Calculated properties

Q: What does r2SCAN+rVV10 give for RbKPdSb2 in Cmcm?
A: The net moment is 0.00 μB/formula unit.

Q: What does r²SCAN give for tetragonal SrTi2SnO6 in I4mm?
A: The total spin moment per formula unit is 0.00 μB.

Q: What does r2SCAN+rVV10 give for monoclinic Bi14O16(SO2)(SO4)4 in C2?
A: The total magnetic moment is 0.00 μB per formula unit.

Task: estimate the r²SCAN result for FeCuSb2Te2 in Pmc21 (remark: not the ground state).
Answer: total spin moment per formula unit 2.95 μB

Task: estimate the DFT-LDA result for cubic MnPd in Pm-3m (remark: in its own antiferromagnetic order).
Answer: magnetic moment per formula unit 0.00 μB

Q: What does r²SCAN give for hexagonal Li32MnTa31O64 in P-6m2 (remark: the magnetic order is undecided)?
A: The magnetic moment per formula unit is 2.00 μB.

Q: What does r²SCAN give for monoclinic Ta2WVO8 in P2/m (remark: another spin order may be lower)?
A: The total magnetic moment is 1.98 μB per formula unit.

Q: What does DFT-LDA give for Mo2ReS5Se in P3m1?
A: The total magnetic moment is 0.41 μB per formula unit.

Q: What does r2SCAN+U give for Fe2BP3O12 in P63/m (remark: in its own antiferromagnetic order)?
A: The total spin moment per formula unit is 0.00 μB.

Task: estimate the GGA-PBE result for orthorhombic ZrNb3B5 in Cmcm.
Answer: magnetic moment per formula unit 0.00 μB

Task: estimate the r2SCAN+rVV10 result for Ba2MgHgP2F2 in P-4m2.
Answer: net moment 0.00 μB/formula unit

Task: estimate the r²SCAN result for Na4PtHf4N6 in P2/m.
Answer: net moment per formula unit 0.00 μB

Q: What does r2SCAN+rVV10 give for tetragonal Tl2InAlP4 in I-4?
A: The magnetic moment per formula unit is 0.00 μB.

Task: estimate the r2SCAN+rVV10 result for tetragonal Ba2MnUTe6 in I4/m.
Answer: magnetic moment per formula unit 5.24 μB

Task: estimate the r²SCAN result for tetragonal CoCu2 in I4/mmm (remark: another spin order may be lower).
Answer: magnetic moment 1.71 μB per formula unit

Q: What does r2SCAN+rVV10 give for K2InGaTe4 in I-42m?
A: The total magnetic moment per formula unit is 0.00 μB.

Task: estimate the r2SCAN+rVV10 result for LuBiO4 in I41/amd.
Answer: total magnetic moment per formula unit 0.00 μB

Q: What does GGA-PBEsol give for Fe3InSn2 in Cmmm (remark: not the ground state)?
A: The magnetic moment per formula unit is 5.12 μB.

Task: estimate the HSE result for delafossite CuAlO2 in R-3m.
Answer: total magnetic moment 0.00 μB per formula unit

Task: estimate the GGA-PBE result for cubic Sr2Pt in Pa-3.
Answer: total spin moment 0.00 μB/formula unit

Task: estimate the HSE03 result for monoclinic MnNiP2S6 in C2 (remark: another spin order may be lower).
Answer: magnetic moment 3.0 μB per formula unit

Q: What does r²SCAN give for monoclinic Sr3Ga2O6 in C2/c?
A: The magnetic moment per formula unit is 0.00 μB.

Q: What does GGA-PBEsol give for tetragonal BaCu2CdO4 in I-42m?
A: The net moment is 0.00 μB/formula unit.

Q: What does GGA-PBEsol give for tetragonal Cr3PbP in P-42_1m (remark: doubtful; another spin order may be lower)?
A: The net moment per formula unit is 0.95 μB.